Computed values

With r2SCAN, we obtain for RbNdP4O12 (C2/c) (at 600 K) a frequency below which phonons contribute 50% of κL in 100 nm grains of 56 cm⁻¹ and a frequency below which phonons contribute 90% of κL in 100 nm grains of 573 cm⁻¹.
Calculations on tetragonal Sr3CoON2 (P4/mmm, tetragonal) (for T = 600 K) with r2SCAN yield a frequency below which phonons contribute 50% of κL in 100 nm grains of 87 cm⁻¹ and a frequency below which phonons contribute 90% of κL in 100 nm grains of 185 cm⁻¹.
Calculations on rhombohedral Mg2Al3TiS8 (R-3m, rhombohedral) (for T = 300 K) with r2SCAN yield a frequency below which phonons contribute 50% of κL in 100 nm grains of 84 cm⁻¹ and a frequency below which phonons contribute 90% of κL in 100 nm grains of 243 cm⁻¹.
Calculations on Cu2CdSiSeS3 (Cm) (at 300 K) with r2SCAN yield a frequency below which phonons contribute 50% of κL in 100 nm grains of 40 cm⁻¹ and a frequency below which phonons contribute 90% of κL in 100 nm grains of 79 cm⁻¹.
Calculations on monoclinic InAl2N3 (Cc, monoclinic) (for T = 600 K) with r2SCAN yield a frequency below which phonons contribute 50% of κL in 100 nm grains of 108 cm⁻¹ and a frequency below which phonons contribute 90% of κL in 100 nm grains of 365 cm⁻¹.
Calculations on monoclinic Ho2Te4O11 (C2/c, monoclinic) (for T = 300 K) with r2SCAN yield a frequency below which phonons contribute 50% of κL in 100 nm grains of 49 cm⁻¹ and a frequency below which phonons contribute 90% of κL in 100 nm grains of 188 cm⁻¹.
With r2SCAN, we obtain for rhombohedral Ca4PtO6 (R-3c, rhombohedral) (for T = 300 K) a frequency below which phonons contribute 50% of κL in 100 nm grains of 87 cm⁻¹ and a frequency below which phonons contribute 90% of κL in 100 nm grains of 277 cm⁻¹.
Calculations on monoclinic Pb2Ti4O9F2 (C2/m, monoclinic) (for T = 300 K) with r2SCAN yield a frequency below which phonons contribute 50% of κL in 100 nm grains of 163 cm⁻¹ and a frequency below which phonons contribute 90% of κL in 100 nm grains of 438 cm⁻¹.
Calculations on Mg2HgS3 (Fdd2) (at 300 K) with r2SCAN yield a frequency below which phonons contribute 50% of κL in 100 nm grains of 92 cm⁻¹ and a frequency below which phonons contribute 90% of κL in 100 nm grains of 169 cm⁻¹.
Calculations on tetragonal copper(I) oxide (I41/amd, tetragonal) (for T = 300 K) with r2SCAN yield a frequency below which phonons contribute 50% of κL in 100 nm grains of 122 cm⁻¹ and a frequency below which phonons contribute 90% of κL in 100 nm grains of 287 cm⁻¹.
With r2SCAN, we obtain for hexagonal RbGa3(SeO3)2F6 (P63mc, hexagonal) (for T = 300 K) a frequency below which phonons contribute 50% of κL in 100 nm grains of 68 cm⁻¹ and a frequency below which phonons contribute 90% of κL in 100 nm grains of 322 cm⁻¹.
With r2SCAN, we obtain for trigonal CaBe2As2 (P-3m1, trigonal) (for T = 600 K) a frequency below which phonons contribute 50% of κL in 100 nm grains of 121 cm⁻¹ and a frequency below which phonons contribute 90% of κL in 100 nm grains of 175 cm⁻¹.
Calculations on monoclinic copper germanium sulfide (for T = 300 K) with r2SCAN yield a frequency below which phonons contribute 50% of κL in 100 nm grains of 50 cm⁻¹ and a frequency below which phonons contribute 90% of κL in 100 nm grains of 87 cm⁻¹.
With r2SCAN+rVV10, we obtain for orthorhombic CsSm2Ag3Te5 (Cmcm, orthorhombic) (for T = 300 K) a frequency below which phonons contribute 50% of κL in 100 nm grains of 25 cm⁻¹ and a frequency below which phonons contribute 90% of κL in 100 nm grains of 62 cm⁻¹.
With r2SCAN, we obtain for orthorhombic CrSiAsO (Pmc21, orthorhombic) (for T = 300 K) a frequency below which phonons contribute 50% of κL in 100 nm grains of 76 cm⁻¹ and a frequency below which phonons contribute 90% of κL in 100 nm grains of 197 cm⁻¹.
Calculations on monoclinic Mg2Si2AsP3 (C2, monoclinic) (for T = 300 K) with r2SCAN yield a frequency below which phonons contribute 50% of κL in 100 nm grains of 89 cm⁻¹ and a frequency below which phonons contribute 90% of κL in 100 nm grains of 213 cm⁻¹.
Calculations on Li2WO4 (R-3) (at 300 K) with r2SCAN yield a frequency below which phonons contribute 50% of κL in 100 nm grains of 41 cm⁻¹ and a frequency below which phonons contribute 90% of κL in 100 nm grains of 186 cm⁻¹.
Calculations on scheelite LLF (for T = 300 K) with r2SCAN yield a frequency below which phonons contribute 50% of κL in 100 nm grains of 61 cm⁻¹ and a frequency below which phonons contribute 90% of κL in 100 nm grains of 301 cm⁻¹.
Calculations on orthorhombic ZrGeSeS3 (Cmc21, orthorhombic) (for T = 300 K) with r2SCAN+rVV10 yield a frequency below which phonons contribute 50% of κL in 100 nm grains of 74 cm⁻¹ and a frequency below which phonons contribute 90% of κL in 100 nm grains of 158 cm⁻¹.
Calculations on orthorhombic SrBiO2I (Cmcm, orthorhombic) (for T = 600 K) with r2SCAN yield a frequency below which phonons contribute 50% of κL in 100 nm grains of 53 cm⁻¹ and a frequency below which phonons contribute 90% of κL in 100 nm grains of 356 cm⁻¹.
With r2SCAN+U, we obtain for monoclinic SrCo2O4 (P21/m, monoclinic) (for T = 600 K) a frequency below which phonons contribute 50% of κL in 100 nm grains of 143 cm⁻¹ and a frequency below which phonons contribute 90% of κL in 100 nm grains of 354 cm⁻¹.
With r2SCAN+rVV10, we obtain for orthorhombic SrCaMgAsP (Cmc21, orthorhombic) (for T = 600 K) a frequency below which phonons contribute 50% of κL in 100 nm grains of 59 cm⁻¹ and a frequency below which phonons contribute 90% of κL in 100 nm grains of 171 cm⁻¹.
With r2SCAN+rVV10, we obtain for trigonal Mg2Al2Te2Se3 (P-3m1, trigonal) (for T = 600 K) a frequency below which phonons contribute 50% of κL in 100 nm grains of 59 cm⁻¹ and a frequency below which phonons contribute 90% of κL in 100 nm grains of 105 cm⁻¹.
Calculations on NaCu2O2 (Pnma) (at 300 K) with r2SCAN yield a frequency below which phonons contribute 50% of κL in 100 nm grains of 94 cm⁻¹ and a frequency below which phonons contribute 90% of κL in 100 nm grains of 221 cm⁻¹.